Simulation summary

r2SCAN run on LiZrNi2 in Fm-3m, cubic finished: volume of the conventional unit cell (Z = 4) = 222.1 Å³
r2SCAN+rVV10 run on Co2TiTa2Te4 in P-3m1, trigonal finished: unit cell volume (9 atoms) = 216.9 Å³, volume per atom = 24.10 Å³
r2SCAN run on SrAg3As2 in C2/m finished: unit cell volume (24 atoms) = 516.2 Å³
LDA run on NpSbTe in P4/nmm finished: volume of the unit cell (6 atoms) = 154.7 Å³
LDA run on TiBiTe2 in P-6m2 finished: cell volume (Z = 1) = 108.8 Å³, volume per atom = 27.19 Å³
WC run on Mg3Se2Te in Imm2, orthorhombic finished: unit cell volume = 345.9 Å³, number of formula units Z = 2
r2SCAN run on Fe3SO6 in R3 finished: volume of the conventional unit cell (hexagonal axes, Z = 3) = 358.2 Å³, volume per atom = 11.94 Å³
PET-OMAD-S (machine-learned potential) run on Ag2YPS4 in C2/m, monoclinic finished: volume of the conventional unit cell (16 atoms) = 295.6 Å³